Calculated properties

According to r2SCAN+DMFT on the frontier bands at 600 K, paramagnetic, Ruddlesden–Popper Sr3V2O7 (space group I4/mmm) (bands: r2scan, kelvin: 600) has a paramagnet's lasting local moment along one axis by DMFT on the frontier bands of 1 μB.